DFT results

formula, space group, theory, cell volume per atom [Å³ per atom]
orthorhombic TiNF (titanium nitride fluoride), No. 59, r2SCAN+rVV10, 11.4
cubic TaIrGe, No. 216, PET-MAD-S 1.6 (machine-learned potential), 18.0
orthorhombic Ni4TiSi3, No. 35, r2SCAN meta-GGA, 11.7
tetragonal SrLaNb2O8, No. 82, r2SCAN meta-GGA, 14.3
monoclinic Hf3Ti3N5, No. 12, r2SCAN meta-GGA, 11.6
rhombohedral CeYAs2, No. 166, r2SCAN+rVV10, 26.0
LuTiGa, P4/nmm, r2SCAN meta-GGA, 20.4
rhombohedral Gd2C (digadolinium carbide), No. 166, DFT (PBEsol), 22.7